[r2SCAN] MoIr [P-6m2]: conventional cell volume = 29.61 Å³, number of formula units Z = 1, volume per atom = 14.80 Å³
[MACE-MPA-0 (machine-learned potential)] PbAl2ZrO6 [R32]: unit cell volume (hexagonal axes, 30 atoms) = 326.3 Å³